At the SevenNet-0+D3(BJ) (machine-learned potential) level, AsNbO4 [Pmn21] shows a cell volume V of 171.8 Å³, a number of atoms in the cell of 12 and a volume per atom of 14.32 Å³.
According to r2SCAN meta-GGA, ordered Ta0.75Nb0.25N [P-6m2] has a cell volume V of 86.32 Å³ and a number of atoms in the cell of 8.
According to r2SCAN meta-GGA, InAl5P4As2 [P3m1] has a cell volume V (Z = 1) of 265.4 Å³.
At the r²SCAN+U level, CrBaF6 [C2/m] shows a cell volume V (Z = 2) of 222.6 Å³.
At the r2SCAN meta-GGA level, Pt2Zr2Ca [I4/mmm] shows a cell volume V (Z = 2) of 230.7 Å³.
At the r2SCAN meta-GGA level, NiRb2O3 [Cmcm] shows a cell volume V (Z = 4) of 469.9 Å³.
At the DFT (PBEsol) level, ZnMn2Sr2Sb3 [I4mm] shows a cell volume V (16 atoms) of 407.4 Å³ and a volume per atom of 25.46 Å³.
According to rVV10, VReS2Se2 [P-6m2] has a cell volume V (6 atoms) of 111.9 Å³ and a volume per atom of 18.66 Å³.